Simulation summary

Task: estimate the DFT-r2SCAN result for Sr2OsRhO6 [R-3].
Answer: magnetic moment per atom 0.30 μB/atom

Task: estimate the DFT-r2SCAN result for tetragonal strontium iron germanide SrFeGe3 [I4mm, tetragonal].
Answer: magnetic moment per atom 0.00 μB/atom

Task: estimate the r2SCAN+rVV10 result for the (101) surface of Nb5Cr4Fe [P4/mmm] (12.0 Å film).
Answer: magnetic moment per atom 0.58 μB/atom

Q: What does r2SCAN+U give for orthorhombic indium vanadium oxide In2VO5 [Cmcm, orthorhombic]?
A: The magnetic moment per atom is 0.00 μB/atom.

Q: What does r2SCAN+U give for Ca7Mn8BTe8O48 [P1] (remark: the magnetic order is undecided)?
A: The magnetic moment per atom is 0.01 μB/atom.

Task: estimate the LAK result for Co7Sn [Fm-3m] (+2.4% uniaxial strain along [110]).
Answer: magnetic moment per atom 1.58 μB/atom

Q: What does DFT-r2SCAN give for orthorhombic copper uranium sulfide Cu2US4 [Imma, orthorhombic]?
A: The magnetic moment per atom is 0.00 μB/atom.

Task: estimate the DFT-r2SCAN result for orthorhombic AgBI4 [Cmcm, orthorhombic].
Answer: magnetic moment per atom 0.00 μB/atom

Task: estimate the N12 result for rhombohedral potassium cobalt phosphide K4CoP2 [R-3m, rhombohedral].
Answer: magnetic moment per atom 0.24 μB/atom

Q: What does optPBE-vdW give for rhombohedral sodium osmium chloride Na2OsCl6 [R-3, rhombohedral] (biaxial ε∥ = -0.5%, (0001) plane)?
A: The magnetic moment per atom is 0.22 μB/atom.

Task: estimate the r2SCAN+rVV10 result for rhombohedral bismuth telluride Bi3Te2 [R-3m, rhombohedral].
Answer: magnetic moment per atom 0.00 μB/atom

Q: What does DFT-r2SCAN give for trigonal Ga4OSe4 [P-3m1, trigonal]?
A: The magnetic moment per atom is 0.00 μB/atom.

Q: What does DFT-r2SCAN give for tetragonal bismuth indium oxide BiInO4 [P-42_1m, tetragonal]?
A: The magnetic moment per atom is 0.00 μB/atom.

Task: estimate the DFT-r2SCAN result for orthorhombic sodium magnesium rhodium fluoride Na2MgRhF8 [Cmmm, orthorhombic].
Answer: magnetic moment per atom 0.08 μB/atom

Task: estimate the DFT-r2SCAN result for a slab model of the (11-20) surface of scandium molybdenum carbide ScMoC2 (roughly 8 angstroms thick, using the ordered phase's crystallographic axes, outermost scandium atoms replaced by hafnium).
Answer: magnetic moment per atom 0.23 μB/atom

Q: What does r2SCAN+U give for monoclinic cesium calcium copper fluoride Cs3CaCu2F9 [C2, monoclinic]?
A: The magnetic moment per atom is 0.00 μB/atom.

Task: estimate the DFT-r2SCAN result for monoclinic AlVO4 (aluminum vanadate) [P2/c, monoclinic].
Answer: magnetic moment per atom 0.00 μB/atom

Q: What does DFT-r2SCAN give for LaCoGe [I41md]?
A: The magnetic moment per atom is 0.00 μB/atom.

Q: What does DFT-r2SCAN give for orthorhombic lithium ytterbium niobium oxide Li2YbNb2O7 [Imm2, orthorhombic]?
A: The magnetic moment per atom is 0.02 μB/atom.

Task: estimate the DFT-r2SCAN result for orthorhombic scandium cobalt antimonide Sc3CoSb2 [Pnma, orthorhombic].
Answer: magnetic moment per atom 0.00 μB/atom

Q: What does r2SCAN+rVV10 give for rhombohedral cesium uranium tin sulfide Cs3U3SnS8 [R-3m, rhombohedral]?
A: The magnetic moment per atom is 0.47 μB/atom.

Q: What does DFT-r2SCAN give for cubic intermetallic Hf4Os3Au [Im-3m, cubic]?
A: The magnetic moment per atom is 0.00 μB/atom.

Q: What does DFT-r2SCAN give for rhombohedral AmRb2Te3O12 [R-3m, rhombohedral]?
A: The magnetic moment per atom is 0.00 μB/atom.

Task: estimate the DFT-r2SCAN result for monoclinic intermetallic Fe2Co2Ni5 [C2/m, monoclinic].
Answer: magnetic moment per atom 1.46 μB/atom

Q: What does DFT-r2SCAN give for a (010) film of Cs4RuO4 (about 13 Å thick (on the ordered crystal's own axes), with S for the outermost O) (remark: doubtful: the cells may differ in a second way, such as a distortion that only some of them made, so their differences needn't come from the stated change)?
A: The magnetic moment per atom is 0.15 μB/atom.

Q: What does DFT-r2SCAN give for tetragonal Sc2La2Ge2H [I4/mmm, tetragonal]?
A: The magnetic moment per atom is 0.37 μB/atom.

Task: estimate the DFT-PBEsol result for hexagonal intermetallic UPtSn [P-62m, hexagonal] (ε = +1.5% along [1-100], all other strain components zero).
Answer: magnetic moment per atom 0.90 μB/atom

Q: What does AM05 give for half-Heusler NiTiSb?
A: The magnetic moment per atom is 0.00 μB/atom.

Q: What does r2SCAN+rVV10 give for orthorhombic Ge2S3 [Cmcm, orthorhombic]?
A: The magnetic moment per atom is 0.00 μB/atom.

Task: estimate the DFT-r2SCAN result for hexagonal tantalum niobium nitride TaNbN2 [P-6m2, hexagonal].
Answer: magnetic moment per atom 0.00 μB/atom

Task: estimate the DFT-r2SCAN result for monoclinic potassium calcium iridium oxide K3Ca2IrO6 [C2/m, monoclinic].
Answer: magnetic moment per atom 0.00 μB/atom

Q: What does DFT-HSE06 give for hexagonal Y3O2NS [P6_3mc, hexagonal]?
A: The magnetic moment per atom is 0.00 μB/atom.